Compound, Space group, System, Method, Remark, Result
BaZn11, I41/amd, -, r2SCAN, -, minimum Zn–Zn interatomic distance 2.59 Å; shortest Ba–Zn distance 3.36 Å
Rh3CuAl4, Pmmm, -, r2SCAN, -, 4d-projected electron count per Rh site in the occupied bands 8.5; occupied Rh 4d band centre relative to EF -3.30 eV; 3d-projected electron count per Cu site in the occupied bands 9.7; occupied Cu 3d band centre relative to EF -3.93 eV; 3p-projected electron count per Al site in the occupied bands 2.2; occupied Al 3p band centre relative to EF -4.53 eV
Dy2Ho2Ir3, R-3m, -, r2SCAN, -, mean atomic volume 21.9 Å^3/atom
MnIrTe4, P2/m, -, r²SCAN+rVV10, -, avg. Bader charge (Mn) 0.82 e; avg. Bader charge (Ir) -0.36 e; avg. Bader charge (Te) -0.11 e
La2AgSi3, P-6m2, -, LDA, -, formation energy from the elements -0.65 eV per atom
RaYCuSe3, Cmcm, -, r²SCAN+rVV10 shifted to the HSE06 gap, -, "calculated absorption onset relative to the band gap 0.74 eV; energy at which direct absorption first reaches 10 per micrometre 3.58 eV; optical absorption coefficient for vertical transitions at a wavelength of 589 nm 0.00 per μm; ideal solar cell efficiency η (thickness L = 0.5 μm, direct absorption) 7.8 %"
Ti2FeNiRh2Al2, P-4m2, -, r2SCAN, -, formation energy from the elements -0.78 eV per atom
potassium orthomolybdate (001), C2/m, "outermost layer O, subsurface O and K, from the bulk band edges", HSE06, -, surface ionization energy 7.70 eV
CoIn31Sn16Se16 (001), P2, -, r²SCAN+rVV10, -, γ_surf 0.65 J/m2
Ca2PCl, C2/c, -, r²SCAN+rVV10, -, shortest Ca–P distance 2.80 Å; shortest Ca–Cl distance 2.95 Å
Nb4C3N, R-3m, -, r2SCAN, -, net magnetic moment μ 0.00 μ_B/atom
AgIn2SbTe2, Cmc21, point defect V_{In}, r²SCAN+rVV10 with HSE06 band edges, further charges may be stable, number of unpaired electrons per defect of charge -1 0.00; number of unpaired electrons per defect of charge -2 1
Co2(SeO3)F2 (010), Pnma, "outermost layer F, subsurface Co", r²SCAN+U, -, γ_surf 0.79 J/m2
C4H8Cl4O2Te, Cmcm, -, r²SCAN+rVV10, -, 2p-projected electron count per C site in the occupied bands 2.7; occupied C 2p band centre relative to the VBM -5.23 eV; 1s-projected electron count per H site in the occupied bands 0.7; occupied H 1s band centre relative to the VBM -5.10 eV; 2p-projected electron count per O site in the occupied bands 4.5; occupied O 2p band centre relative to the VBM -4.14 eV
Ba2BiMgSe5, Cmc21, -, r²SCAN+rVV10, -, avg. Bader charge (Ba) 1.45 e; avg. Bader charge (Bi) 1.13 e; avg. Bader charge (Mg) 1.64 e; avg. Bader charge (Se) -1.13 e
TiNb3Se6, P6322, -, r²SCAN+rVV10, -, ρ 6.51 g/cc; ΔE vs. competing phases -20 meV per atom; cohesive energy 5.32 eV per atom; DOS(EF) 0.06 per eV per atom